Simulation summary

Q: What does r2SCAN+rVV10 with HSE06 band edges give for the titanium dioxide (100) [P4₂/mnm]/monoclinic alumina(100) interface?
A: The VBM of TiO₂ relative to Al₂O₃ is 0.03 eV and the CBM of TiO₂ relative to Al₂O₃ is -3.23 eV.

Q: What does r2SCAN+rVV10 with HSE06 band edges give for the rhombohedral thallium bismuth sulfide (011̄2)/cubic calcium sulfide (100) interface?
A: The VBM of TlBiS₂ relative to CaS is 1.23 eV and the CBM of TlBiS₂ relative to CaS is -1.77 eV.